{"formula": "zinc-blende aluminum arsenide", "sg": "F-43m, cubic", "case": "arsenic vacancy neighboring oxygen replacing arsenic", "xc": "HSE06 hybrid DFT", "remark": "the host may rearrange around O_As–v_As(-1); O_As–v_As can rearrange into a lower defect; shallow levels aren't counted", "minimum stable charge [e]": -1}
{"formula": "α-Al2O3", "sg": "R-3c", "case": "Y on Al's site next to a vacancy of O", "xc": "HSE06 hybrid DFT", "remark": "shallow levels aren't counted", "minimum stable charge [e]": -2}
{"formula": "A-type lanthanum oxide", "case": "hydrogen in an interstitial position neighboring strontium replacing lanthanum", "xc": "HSE06 hybrid DFT", "remark": "shallow levels aren't counted", "minimum stable charge [e]": -2}
{"formula": "monoclinic hafnium oxide", "sg": "P21/c, monoclinic", "case": "yttrium replacing hafnium", "xc": "HSE06 hybrid DFT", "remark": "shallow levels aren't counted", "minimum stable charge [e]": -1}